Computed values

crystal; space group; system; theory; result; measured
RbTiSeS2; P-1, #2; -; r2SCAN+rVV10 shifted to the HSE06 gap; "refractive index at long wavelengths 2.55; electronic permittivity 6.50; refractive index at 589 nm 3.08; birefringence at long wavelengths 0.568; birefringence at 589 nm 1.181; onset of direct absorption at 1 per μm 1.92 eV"; -
thorium cobalt germanide ThCo2Ge2; I4/mmm, #139; -; r2SCAN; "permittivity at 633 nm (ε1) 7.9; permittivity at 633 nm (ε2) 13"; -
olivine-type Mg2SiSe4; -; Se self-interstitial, under the most favorable growth conditions for the defect; r2SCAN with HSE06 band edges; formation energy with Fermi level at valence band top (charge -2) 6.59 eV; -
double perovskite Ba2LuRuO6; -; -; r2SCAN; Curie Weiss temperature -270 K; -
ZnAl2Te2Se2; C2; at 600 K; r2SCAN+rVV10; "lattice thermal conductivity (a) 3.5 W/(m K); lattice thermal conductivity (b) 3.3 W/(m K); lattice thermal conductivity (c) 3.3 W/(m K)"; -
Ti-Co-Al compound TiCoAl5; P4/mmm, #123; -; r2SCAN; "nearest neighbours (Co–Al) 2.40 Å; nearest neighbours (Al–Al) 2.60 Å; nearest neighbours (Ti–Al) 2.80 Å"; -
Sr-Sn compound SrSn3; R-3m, #166; -; r2SCAN; volume 29.7 Å³/atom; -
lutetium scandium nitride LuScN2; R-3m, #166; -; r2SCAN; "nearest neighbours (Sc–N) 2.29 Å; nearest neighbours (Lu–N) 2.34 Å"; -
Mn-Ir compound MnIr5; P2/m, #10; -; r2SCAN+rVV10; "lowest plasma frequency of any direction 3.63 eV; highest plasma frequency of any direction 6.42 eV; plasma frequency along a 5.81 eV; plasma frequency along b 6.42 eV; plasma frequency along c 3.64 eV; root-mean-square Fermi velocity 4.63 10⁵ m/s"; -
lithium cerium protactinium selenide Li3Ce3PaSe8; R-3m, #166; -; r2SCAN+rVV10; hole mass (in the ab plane) 48 m_e; -
Mg3BN3; P4/mmm, #123; -1% (001) biaxial strain; rVV10; "energy relative to the unstrained cell 2.120 meV/atom; mean in-plane stress, positive in tension -2.864 GPa"; -
Cu2InAlSeS3; P1; -; r2SCAN; "elastic constant (C24) -0.5 GPa; elastic constant (C25) 0.3 GPa; elastic constant (C26) 1.0 GPa; elastic constant (C34) -0.5 GPa; elastic constant (C35) -0.8 GPa; elastic constant (C36) 0.0 GPa"; -
rhodium platinum germanide RhPtGe2; Pmc2_1, #26; -; r2SCAN; "reflectance (450 nm) 52 %; reflectance (550 nm) 51 %; reflectance (633 nm) 49 %; reflectance (650 nm) 49 %"; -
WO3; I-42d; -; HSE06; calculated band gap 4.09 eV; WO3 (phase not stated): band gap 2.8 eV (orthorhombic)
lanthanum nickel silver germanide La2Ni3AgGe4; P-4m2, #115; -; r2SCAN; "absorption of a small sphere in water (400 to 700 nm) 19 μm²/μm³; absorption of a small sphere in water (700 to 1350 nm) 7.6 μm²/μm³"; -
Li7O2Cl3; I4/mmm, #139; pressurized to 1.5 GPa; DD-RSH-CAM; calculated band gap 8.81 eV; -